formula, symmetry, functional, density of states N(E) averaged over approximately EF ± 0.4 eV [states/eV per atom]
Y-Ni-In compound YNiIn2, Cmcm, r²SCAN, 0.436